Simulation summary

tetragonal BaNi$_6$P$_2$ (P4/mmm, No. 123)
functional: r²SCAN
spontaneous magnetization: 0.16 T
electron spin polarisation at ε$_F$: -30 %

tetragonal CaAgCu$_2$F$_8$ (I$\bar{4}$, No. 82)
functional: r2SCAN+U
spontaneous magnetization: 0.076 T